Computed values

Calculations on CeWO4Cl in Pc with r²SCAN+rVV10 (remark: in its own antiferromagnetic order) yield a total spin moment of 0.00 μB/formula unit. Calculations on Cu1 F8 V1 in No. 12 with r²SCAN+U yield a total spin moment of 0.00 μB/formula unit. With r²SCAN, we obtain for RbZnIn2P3 in P3m1 a magnetic moment of 0.00 μB per formula unit. Calculations on CuAu2RhO4 in R-3m with r²SCAN yield a total magnetic moment of 0.00 μB/formula unit. Calculations on CsCl-type VFe with SCAN (remark: doubtful) yield a magnetic moment per formula unit of 0.76 μB. Calculations on PbNiF8 in P-1 with r²SCAN+rVV10 yield a net magnetic moment of 0.00 μB/formula unit. Calculations on P2 Pt3 S8 in No. 164 with HSE06 yield a total magnetization per formula unit of 0.00 μ_B. With optB86b-vdW, we obtain for As2 Fe2 O7 in No. 12 (remark: another spin order may be lower) a total magnetic moment per formula unit of 8.01 μB.